Computed values

PET-OMat-S (machine-learned potential) gives Al4N3Sb in Cm, #8 a conventional cell volume (16 atoms) of 243.9 Å³.

LDA gives NbPt2Se4Te2 in C2/m, #12 a conventional cell volume of 411.0 Å³, a number of formula units Z of 2 and a volume per atom of 22.84 Å³.